1. CuInZrTe3 [Cmcm]: r2SCAN+rVV10 shortest Cu–Te distance 2.59 Å, shortest Zr–Te distance 2.91 Å, shortest In–Te distance 3.32 Å
2. BiNiIrO6 [P42nm, tetragonal], calculated at 300 K: r2SCAN+U median phonon mean free path for heat conduction 73 nm, median velocity of the phonons responsible for heat conduction 2.9 km s⁻¹, κ-weighted median phonon relaxation time 19 ps
3. CuGa3As2Te2 [P-4m2, tetragonal], europium substituting for copper, under the most favorable growth conditions for the defect: r2SCAN+rVV10 with HSE06 band edges (remark: further charges may be stable) E_form at the VBM (q = +2) 2.23 eV, E_form at the VBM (q = +1) 1.88 eV
4. CdHfCl6 [P-31c]: r2SCAN+rVV10 shifted to the HSE06 gap direct absorption edge (α = 1 μm⁻¹) 5.11 eV, calculated onset–gap separation (E_onset − E_gap) 0.05 eV, direct absorption edge (α = 10 μm⁻¹) 5.26 eV, direct optical absorption coefficient α at λ = 589 nm 0.00 per μm, ideal solar cell efficiency for a 0.5 μm thick absorber with direct absorption only 0.0 %
5. Pd2AuIn2 [P4/mbm, tetragonal]: DFT-r2SCAN per-atom electron population of the occupied Pd(4d) states 9.4, centre of gravity of the occupied Pd 4d states with respect to the Fermi energy -3.22 eV, per-atom electron population of the occupied Au(5d) states 9.7, centre of gravity of the occupied Au 5d states with respect to the Fermi energy -3.98 eV, per-atom electron population of the occupied In(5s) states 1.1, centre of gravity of the occupied In 5s states with respect to the Fermi energy -6.14 eV
6. CaCr2O7 (calcium dichromate) [P21, monoclinic]: DFT-r2SCAN mean onsite force constant of the calcium atoms 116 N/m, mean onsite force constant of the chromium atoms 996 N/m, mean onsite force constant of the oxygen atoms 284 N/m
7. Hf2SeS2 [Immm]: DFT-r2SCAN shear modulus 54.8 GPa, Young's modulus 136 GPa, Poisson's ratio 0.24, crystallographic density Dx 7.99 g/cm³, bulk modulus of elasticity 84.8 GPa, AU 1.4
8. Cr3Si deposited on H-terminated diamond(111): r2SCAN with HSE06 band edges (remark: this method failed its lab check) ΦBn 4.84 eV, ΦBp 0.46 eV
9. Sn5SbSe4 [I4/m, tetragonal]: r2SCAN+rVV10 450 nm reflectance 65 %, 550 nm reflectance 67 %, 633 nm reflectance 63 %, 650 nm reflectance 63 %
10. NbNi3Ge2 [P63/mmc, hexagonal]: AM05 average volume per atom 12.7 Å³ per atom
11. Li4WO5 [P-1], O vacancy, site 2i at 0.28 0.01 0.25: DFT-HSE06 (remark: further charges may be stable) double donor level (+2/+1) above Ev 3.82 eV, double donor level (+2/+1) below Ec 1.24 eV, donor level (+1/0) above Ev 4.32 eV, donor level (+1/0) below Ec 0.74 eV
12. CuAuSb4 [P21/c]: DFT-r2SCAN principal EFG component Vzz at the Cu site -0.84 ×10²¹ V/m², EFG asymmetry parameter η at the Cu site 0.21, absolute value of eQV_zz/h at the copper nucleus 4.48 MHz, highest Cu NQR frequency 2.25 MHz
13. kagome Fe3Sn2, calculated at 300 K: DFT-r2SCAN median phonon mean free path for heat conduction 4.8 nm, median velocity of the phonons responsible for heat conduction 1.8 km s⁻¹, κ-weighted median phonon relaxation time 2.6 ps
14. Rb3BiNp2O9 [P-3m1, trigonal]: DFT-r2SCAN E_above_hull 16 meV per atom, cohesive energy (E_coh) 5.11 eV/atom, crystallographic density Dx 7.36 g/cm³, formation energy E_f calculated with spin–orbit coupling (SOC) -2.517 eV/atom
15. BaGa2Se4 [I422, tetragonal], calculated at 300 K: r2SCAN+rVV10 median phonon mean free path for heat conduction 21 nm, median velocity of the phonons responsible for heat conduction 1.8 km s⁻¹, κ-weighted median phonon relaxation time 12 ps
16. BaPd(IO3)4 [P1]: DFT-r2SCAN elastic constant C44 25.6 GPa, elastic constant C55 12.0 GPa, elastic constant C66 13.1 GPa, elastic constant C14 1.5 GPa, elastic constant C15 3.4 GPa, elastic constant C16 0.5 GPa
17. AgNiInF6 [P-31c, trigonal]: r2SCAN+U n-type DOS effective mass 0.52 m_0, effective density of states at the conduction band edge at 300 K 9.4e+18 per cm³, gap to the next-higher conduction band in the same spin channel 1.30 eV, effective mass of holes 9.2 m_0, density of states effective mass of holes 20 m_0, Nv at 300 K 2.2e+21 per cm³
18. V6IrSi [Pm-3]: DFT-r2SCAN V 3d PDOS at EF (states/eV/V atom) 1.13, Ir 5d PDOS at EF (states/eV/Ir atom) 0.34, Si 3p PDOS at EF (states/eV/Si atom) 0.17
19. La2Pd4Zn3Al [P-4m2, tetragonal]: DFT-r2SCAN hyperbolic window width 0.00 eV, average interband contribution to Im(ε) in the 800–2500 nm range 43
20. Ag8InSn2 [C2/m, monoclinic]: TM calculated band gap Eg 0.00 eV
21. Ni8Pt6Ga [P-1, triclinic]: DFT-r2SCAN magnetisation μ0M 0.47 T, electron spin polarisation at εF -61 %
22. Li2CoW2O8 [P-1, triclinic]: r2SCAN+U antiferromagnetic transition temperature 7.2 K, TMF 13 K, TCW -12 K, energy span of the magnon dispersion 2.4 meV, highest magnon speed 1.8 km s⁻¹, lowest magnon velocity 0.27 km s⁻¹
23. Ca2MgIn6 [P-3m1, trigonal]: DFT-r2SCAN plasma energy ħω_p 4.88 eV, rms band velocity at the Fermi level 8.26 ×10⁵ m/s, resistivity–mean free path product (ρλ) 17.8 ×10⁻¹⁶ Ω m², minimum plasma energy ħω_p 3.65 eV, largest intraband plasma frequency 5.40 eV, ρλ along the most favorable axis 15.3 ×10⁻¹⁶ Ω m²
24. CaPd9Sn2 [P4/mmm, tetragonal]: DFT-r2SCAN CIE 1976 lightness 83, CIE 1976 a* coordinate 0.00, colour coordinate b* 2, chroma C* 2
25. CaZnGe [Pnma, orthorhombic]: DFT-r2SCAN D(EF) 0.11 per eV per atom
26. Pm-3m VTc(100) on C2/m MnPS3(001): r2SCAN+rVV10 shortest interatomic distance across the interface 2.26 Å
27. TiAg4Zn5 [P4/mmm, tetragonal]: DFT-r2SCAN net magnetization 0.10 μ_B/atom
28. V4Rh5Zn [P4/mmm]: DFT-r2SCAN net magnetization 0.00 μ_B/atom
29. TlAgSe2 [Pna21, orthorhombic]: r2SCAN+rVV10 incompressibility 49 GPa
30. Zn3BeS4 [P-43m, cubic], calculated at 300 K: DFT-r2SCAN frequency at 50% cumulative lattice thermal conductivity 56 cm⁻¹, frequency at 90% cumulative lattice thermal conductivity 112 cm⁻¹
31. P63/mmc Nb2AlC(0001)/P-1 HfZrO4(001) [baddeleyite (001)] interface: r2SCAN+rVV10 with HSE06 band edges (remark: this method failed a lab check: a barrier's change between two metals on one substrate) ΦBn 1.16 eV, ΦBp 4.21 eV
32. SrMgZn11 [C2/m, monoclinic]: DFT-r2SCAN first-neighbor distance r(Zn–Zn) 2.57 Å, shortest Mg–Zn distance 2.62 Å, shortest Sr–Zn distance 3.24 Å